formula; space group; theory; remark; result
Ga2Ir4Mg4SiGe; I4mm; r²SCAN; -; "unit cell volume 410.9 Å³; number of formula units Z 2; volume per atom 17.12 Å³"
Pb4C3Ge; P63mc; DFT-LDA; -; "unit cell volume 316.5 Å³; number of atoms in the cell 16; volume per atom 19.78 Å³"
Ir2Mo; Pmmn; r²SCAN; -; "unit cell volume 174.7 Å³; number of atoms in the cell 12"
trigonal lutetium(III) hydride; -; HSE; -; unit cell volume (24 atoms) 209.3 Å³
ZnAgCd2; P4mm; AM05; -; unit cell volume (4 atoms) 71.42 Å³
Al3AsSe3; Cm; r²SCAN; -; "unit cell volume 343.7 Å³; number of atoms in the cell 14"
KHBrI; P1; MACE-MPA-0 (machine-learned potential); -; "unit cell volume (Z = 1) 165.5 Å³; volume per atom 41.36 Å³"
K2P4O11; Pba2; r²SCAN; -; "unit cell volume 523.3 Å³; number of atoms in the cell 34"
Al2ZnV; I-4m2; WC; -; unit cell volume (Z = 2) 112.9 Å³
NpSrLi2F8; C2; r2SCAN+U; -; unit cell volume (Z = 2) 314.9 Å³
CuCaBaN; Cmcm; GGA-PBEsol; -; unit cell volume (Z = 4) 358.6 Å³
Zr6C5; C2/m; r²SCAN; -; unit cell volume (22 atoms) 315.5 Å³
Sr3GeO; Imma; AM05; -; "unit cell volume 508.6 Å³; number of formula units Z 4"
CsKSnCl6; P4/nmm; MACE-MPA-0 (machine-learned potential); -; unit cell volume (18 atoms) 578.4 Å³
CoGeF4; Pmn21; CHGNet 0.3.0 (machine-learned potential); doubtful: it relaxed to a cell whose proportions differ from the given one's by over 8%; unit cell volume (Z = 2) 182.0 Å³
Mn2FeAsO6; R3; r2SCAN+U; -; unit cell volume (hexagonal axes, 30 atoms) 318.3 Å³
Tl2MnTh6; P-62m; r²SCAN; -; "unit cell volume 262.6 Å³; number of formula units Z 1; volume per atom 29.18 Å³"
BaAg2C2O6; P-3; r2SCAN+rVV10; -; "unit cell volume 164.9 Å³; number of atoms in the cell 11"
Hf2CN; Fd-3m; GGA-PBEsol; -; "unit cell volume 754.5 Å³; number of atoms in the cell 64"
chalcopyrite zinc tin antimonide; -; r²SCAN; -; unit cell volume (Z = 4) 504.7 Å³
Bi2Te2Se; R-3m; PET-OMat-S+D3(BJ) (machine-learned potential); -; "unit cell volume (hexagonal axes) 474.2 Å³; number of atoms in the cell 15"
VNiO4; C2/m; GGA-PBEsol; -; "unit cell volume 256.8 Å³; number of formula units Z 4"
γ-Ni31Si12; -; r²SCAN; -; unit cell volume (43 atoms) 457.9 Å³
Ga2TiHf; I41md; r²SCAN; -; "unit cell volume 280.2 Å³; number of atoms in the cell 16"
Li12Mg6Ga; R-3; r2SCAN+rVV10; -; unit cell volume (hexagonal axes, 57 atoms) 1163 Å³
Co2PtGe2; P4/mbm; MACE-MPA-0 (machine-learned potential); -; unit cell volume (Z = 2) 130.3 Å³
InAuPbO5; P-1; r2SCAN+rVV10; -; "unit cell volume 211.0 Å³; number of atoms in the cell 16; volume per atom 13.19 Å³"
CaAg2; P63/mmc; r²SCAN; -; "unit cell volume 263.5 Å³; number of atoms in the cell 12; volume per atom 21.96 Å³"
PtNiCdO4; P4122; r2SCAN+U; -; "unit cell volume 339.1 Å³; number of formula units Z 4; volume per atom 12.11 Å³"
FeNi; R-3m; rVV10; -; "unit cell volume (hexagonal axes) 68.74 Å³; number of atoms in the cell 6"
wolframite-type indium orthovanadate; -; r²SCAN; -; "unit cell volume 131.6 Å³; number of formula units Z 2"
α-elemental tin; -; revPBE; -; "unit cell volume (8 atoms) 299.1 Å³; volume per atom 37.39 Å³"